Cr3VW4 (P4/mmm) was studied in DFT-r2SCAN, where its energy above the convex hull equals 132 meV/atom, its cohesive energy of the solid equals 5.79 eV/atom, its electronic DOS g(E_F) equals 0.54 per eV per atom, its Sommerfeld parameter γ from the bare DOS at E_F equals 10.24 mJ/(mol K²), its crystal density equals 14.12 g cm⁻³ and its SOC-corrected formation energy equals 0.090 eV/atom.
AlIn4Y5 (P4/mmm) was studied in DFT-r2SCAN, where its energy above the convex hull equals 41 meV/atom, its cohesive energy of the solid equals 3.95 eV/atom, its electronic DOS g(E_F) equals 0.43 per eV per atom, its Sommerfeld parameter γ from the bare DOS at E_F equals 10.2 mJ/(mol K²) and its crystal density equals 5.98 g cm⁻³.
Within DFT-r2SCAN, EuRh2 (Fd-3m) is found to have an energy above the convex hull of 0.0 meV/atom, a cohesive energy of the solid of 4.86 eV/atom, an electronic DOS g(E_F) of 1.68 per eV per atom, a Sommerfeld parameter γ from the bare DOS at E_F of 11.91 mJ/(mol K²) and a crystal density of 10.87 g cm⁻³.
Within DFT-r2SCAN, Ba3MgO9Pt2 (P-3m1) is found to have a C_V at 50 K of 68 J/(mol K), a C_V at 100 K of 164 J/(mol K), a C_V at 200 K of 267 J/(mol K), a C_V at 298 K of 312 J/(mol K), a C_V at 600 K of 356 J/(mol K) and a C_V at 1000 K of 368 J/(mol K).
Within DFT-r2SCAN, La4NiZn3 (P4/mmm) is found to have an energy above the convex hull of 31 meV/atom, a cohesive energy of the solid of 3.38 eV/atom, an electronic DOS g(E_F) of 0.86 per eV per atom, a Sommerfeld parameter γ from the bare DOS at E_F of 16.16 mJ/(mol K²) and a crystal density of 6.64 g cm⁻³.
Al11Ba (I41/amd) was studied in DFT-r2SCAN, where its energy above the convex hull equals 47 meV/atom, its cohesive energy of the solid equals 3.53 eV/atom, its electronic DOS g(E_F) equals 0.44 per eV per atom, its Sommerfeld parameter γ from the bare DOS at E_F equals 12.4 mJ/(mol K²) and its crystal density equals 3.18 g cm⁻³.
Within PBEsol+DMFT, VRu3 (Pm-3m) is found to have a γ of 12.492 mJ/(mol K²).
Within DFT-r2SCAN, Pd3BiSe (Imma) is found to have an energy above the convex hull of 106 meV/atom, a cohesive energy of the solid of 3.63 eV/atom, an electronic DOS g(E_F) of 0.51 per eV per atom, a Sommerfeld parameter γ from the bare DOS at E_F of 6.00 mJ/(mol K²), a crystal density of 10.29 g cm⁻³ and a SOC-corrected formation energy of -0.185 eV/atom.
L10 IrMn was studied in DFT-r2SCAN, where its isobaric heat capacity at room temperature equals 48.2 J/(mol K), its specific heat capacity at room temperature equals 0.195 J/g·K and its C_el equals 0.8 J/(mol K).
B7NiTa3 (Cmcm) was studied in DFT-r2SCAN, where its energy above the convex hull equals 132 meV/atom, its cohesive energy of the solid equals 7.09 eV/atom, its electronic DOS g(E_F) equals 0.30 per eV per atom, its Sommerfeld parameter γ from the bare DOS at E_F equals 7.7 mJ/(mol K²), its crystal density equals 11.32 g cm⁻³ and its SOC-corrected formation energy equals -0.551 eV/atom.
LaPdCuGa (R3m) was studied in PBEsol+DMFT, where its γ equals 5.984 mJ/(mol K²).
Within DFT-r2SCAN, AlMg11Y (C2/m) is found to have an energy above the convex hull of 44 meV/atom, a cohesive energy of the solid of 2.08 eV/atom, an electronic DOS g(E_F) of 0.35 per eV per atom, a Sommerfeld parameter γ from the bare DOS at E_F of 10.7 mJ/(mol K²) and a crystal density of 2.15 g cm⁻³.
Within DFT-r2SCAN, CsOsP2Rh (I-4m2) is found to have an energy above the convex hull of 0.0 meV/atom, a cohesive energy of the solid of 4.94 eV/atom, an electronic DOS g(E_F) of 0.25 per eV per atom, a Sommerfeld parameter γ from the bare DOS at E_F of 2.95 mJ/(mol K²), a crystal density of 7.13 g cm⁻³ and a SOC-corrected formation energy of -0.727 eV/atom.
MnTi2W2 (I4/mmm) was studied in DFT-r2SCAN, where its energy above the convex hull equals 39 meV/atom, its cohesive energy of the solid equals 5.76 eV/atom, its electronic DOS g(E_F) equals 0.99 per eV per atom, its Sommerfeld parameter γ from the bare DOS at E_F equals 11.60 mJ/(mol K²), its crystal density equals 11.09 g cm⁻³ and its SOC-corrected formation energy equals -0.042 eV/atom.
TlAuPaTe4 (P21/m) was studied in r2SCAN+rVV10, where its energy above the convex hull equals 32 meV/atom, its cohesive energy of the solid equals 3.85 eV/atom, its electronic DOS g(E_F) equals 0.23 per eV per atom, its Sommerfeld parameter γ from the bare DOS at E_F equals 3.78 mJ/(mol K²), its crystal density equals 8.86 g cm⁻³ and its SOC-corrected formation energy equals -0.552 eV/atom.
Within DFT-r2SCAN, Au3Ti2 (P4/nmm) is found to have an energy above the convex hull of 8 meV/atom, a cohesive energy of the solid of 4.40 eV/atom, an electronic DOS g(E_F) of 0.43 per eV per atom, a Sommerfeld parameter γ from the bare DOS at E_F of 5.00 mJ/(mol K²), a crystal density of 13.53 g cm⁻³ and a SOC-corrected formation energy of -0.507 eV/atom.
Within r2SCAN+rVV10, amorphous Zr50Bi37Ti13 oxide (remark: a learned potential made the glass) is found to have a vibrational entropy (300 K) of 2.69 k_B per atom and a zero-point energy of 61.8 meV/atom.
Within PBEsol+DMFT, Co2GaAl (P4/mmm) is found to have a γ of 5.848 mJ/(mol K²).
BiPPd4 (P21/m) was studied in DFT-r2SCAN, where its energy above the convex hull equals 91 meV/atom, its cohesive energy of the solid equals 4.03 eV/atom, its electronic DOS g(E_F) equals 0.41 per eV per atom, its Sommerfeld parameter γ from the bare DOS at E_F equals 5.82 mJ/(mol K²), its crystal density equals 10.71 g cm⁻³ and its SOC-corrected formation energy equals -0.321 eV/atom.
Within r2SCAN+rVV10, RaVSeS2 (Amm2) is found to have an energy above the convex hull of 25 meV/atom, a cohesive energy of the solid of 4.67 eV/atom, an electronic DOS g(E_F) of 0.43 per eV per atom, a Sommerfeld parameter γ from the bare DOS at E_F of 5.10 mJ/(mol K²), a crystal density of 5.83 g cm⁻³ and a SOC-corrected formation energy of -1.576 eV/atom.
Within DFT-r2SCAN, CuGa5 (I4/mcm) is found to have an energy above the convex hull of 75 meV/atom, a cohesive energy of the solid of 2.99 eV/atom, an electronic DOS g(E_F) of 0.27 per eV per atom, a Sommerfeld parameter γ from the bare DOS at E_F of 3.78 mJ/(mol K²) and a crystal density of 6.87 g cm⁻³.
Within DFT-r2SCAN, Al8CaSc3 (R3m) is found to have an energy above the convex hull of 28 meV/atom, a cohesive energy of the solid of 4.04 eV/atom, an electronic DOS g(E_F) of 0.66 per eV per atom, a Sommerfeld parameter γ from the bare DOS at E_F of 18.7 mJ/(mol K²) and a crystal density of 2.89 g cm⁻³.
PtPd2Au (P4/mmm) was studied in PBEsol+DMFT, where its γ equals 15.476 mJ/(mol K²).
AsC2GeMn4 (P-6m2) was studied in DFT-r2SCAN, where its energy above the convex hull equals 173 meV/atom, its cohesive energy of the solid equals 4.40 eV/atom, its electronic DOS g(E_F) equals 0.34 per eV per atom, its Sommerfeld parameter γ from the bare DOS at E_F equals 6.40 mJ/(mol K²) and its crystal density equals 7.10 g cm⁻³.